Computed values

compound & space group & functional & result \\
\hline
La2Pt4AuSb3 & P-4m2 & r²SCAN & interband ε2 (0.5 eV) 59; interband ε2 (0.75 eV) 34; interband ε2 (1 eV) 21; interband ε2 (1.25 eV) 19; interband ε2 (1.5 eV) 18; interband ε2 (2 eV) 17 \\
La2Mg12Ag5 & R-3m & r²SCAN & interband ε2 (0.5 eV) 120; interband ε2 (0.75 eV) 69; interband ε2 (1 eV) 37; interband ε2 (1.25 eV) 23; interband ε2 (1.5 eV) 23; interband ε2 (2 eV) 15 \\
Ag$_5$Ga$_3$ & P$\bar{4}$m2, tetragonal & r²SCAN & interband ε2 (0.5 eV) 100; interband ε2 (0.75 eV) 75; interband ε2 (1 eV) 70; interband ε2 (1.25 eV) 38; interband ε2 (1.5 eV) 27; interband ε2 (2 eV) 18 \\
ZrTa4Mn5 & P4/mmm & r²SCAN & interband ε2 (3 eV) 29; interband ε2 (5 eV) 15 \\
Cr2CoIr & P4/mmm & r²SCAN & interband ε2 (3 eV) 29; interband ε2 (5 eV) 7.9 \\
CrFeAl2 & Fm-3m & r²SCAN & interband ε2 (3 eV) 11; interband ε2 (5 eV) 7.1 \\
Ba5Sr2In5 & R-3m & r²SCAN & interband ε2 (0.5 eV) 79; interband ε2 (0.75 eV) 43; interband ε2 (1 eV) 32; interband ε2 (1.25 eV) 29; interband ε2 (1.5 eV) 18; interband ε2 (2 eV) 10 \\
Y$_6$As$_3$TeSe$_2$ & C2/m, monoclinic & r2SCAN+rVV10 & interband ε2 (0.5 eV) 6.2; interband ε2 (0.75 eV) 3.9; interband ε2 (1 eV) 6.1; interband ε2 (1.25 eV) 2.8; interband ε2 (1.5 eV) 1.7; interband ε2 (2 eV) 1.3 \\
HfNi$_6$Ga & P4/mmm, tetragonal & r²SCAN & interband ε2 (3 eV) 13; interband ε2 (5 eV) 9.7 \\
NdPd2As2 & I4/mmm & r²SCAN & interband ε2 (3 eV) 11; interband ε2 (5 eV) 7.1 \\
Ni$_2$Zn$_3$Ge & Fd$\bar{3}$m, cubic & r²SCAN & interband ε2 (0.5 eV) 38; interband ε2 (0.75 eV) 11; interband ε2 (1 eV) 19; interband ε2 (1.25 eV) 31; interband ε2 (1.5 eV) 32; interband ε2 (2 eV) 29 \\
Ca$_2$Al$_3$Ge & Pmm2, orthorhombic & r²SCAN & interband ε2 (3 eV) 16; interband ε2 (5 eV) 5.7 \\
Sc$_4$Rh$_2$Pt & R$\bar{3}$m, rhombohedral & r²SCAN & interband ε2 (0.5 eV) 24; interband ε2 (0.75 eV) 25; interband ε2 (1 eV) 33; interband ε2 (1.25 eV) 32; interband ε2 (1.5 eV) 26; interband ε2 (2 eV) 20 \\
Ba$_3$Ir$_4$Zn$_4$ & I$\bar{4}$3m, cubic & r²SCAN & interband ε2 (0.5 eV) 23; interband ε2 (0.75 eV) 23; interband ε2 (1 eV) 38; interband ε2 (1.25 eV) 54; interband ε2 (1.5 eV) 41; interband ε2 (2 eV) 18 \\
ordered In$_{3.75}$Ga$_{0.25}$Bi & P4/mmm, tetragonal & r2SCAN+rVV10 & interband ε2 (0.5 eV) 200; interband ε2 (0.75 eV) 98; interband ε2 (1 eV) 72; interband ε2 (1.25 eV) 49; interband ε2 (1.5 eV) 37; interband ε2 (2 eV) 24 \\
SrZnP2 & Pnma & r²SCAN & interband ε2 (0.5 eV) 7.8; interband ε2 (0.75 eV) 6.7; interband ε2 (1 eV) 5.9; interband ε2 (1.25 eV) 4.9; interband ε2 (1.5 eV) 4.0; interband ε2 (2 eV) 3.5 \\
Zr2RuSi2 & C2/m & r²SCAN & interband ε2 (3 eV) 14; interband ε2 (5 eV) 10 \\
La$_3$Au$_2$In$_3$ & P$\bar{6}$2m, hexagonal & r²SCAN & interband ε2 (3 eV) 9.8; interband ε2 (5 eV) 5.7 \\
TiGa3 & Pm-3m & r²SCAN & interband ε2 (3 eV) 16; interband ε2 (5 eV) 19 \\
YNi$_4$B & P6/mmm, hexagonal & r²SCAN & interband ε2 (0.5 eV) 75; interband ε2 (0.75 eV) 65; interband ε2 (1 eV) 44; interband ε2 (1.25 eV) 32; interband ε2 (1.5 eV) 29; interband ε2 (2 eV) 25 \\
PuPt$_5$ & F$\bar{4}$3m, cubic & r²SCAN & interband ε2 (0.5 eV) 110; interband ε2 (0.75 eV) 73; interband ε2 (1 eV) 59; interband ε2 (1.25 eV) 41; interband ε2 (1.5 eV) 33; interband ε2 (2 eV) 24 \\
Ca$_5$LaZn$_6$ & Cmmm, orthorhombic & r²SCAN & interband ε2 (0.5 eV) 101; interband ε2 (0.75 eV) 41; interband ε2 (1 eV) 21; interband ε2 (1.25 eV) 13; interband ε2 (1.5 eV) 10; interband ε2 (2 eV) 13 \\
A15 Mo3Os & Pm-3n & r²SCAN & interband ε2 (0.5 eV) 188; interband ε2 (0.75 eV) 131; interband ε2 (1 eV) 64; interband ε2 (1.25 eV) 50; interband ε2 (1.5 eV) 43; interband ε2 (2 eV) 35 \\
ScNiIn2 & Cmcm & r²SCAN & interband ε2 (0.5 eV) 38; interband ε2 (0.75 eV) 23; interband ε2 (1 eV) 26; interband ε2 (1.25 eV) 34; interband ε2 (1.5 eV) 27; interband ε2 (2 eV) 18 \\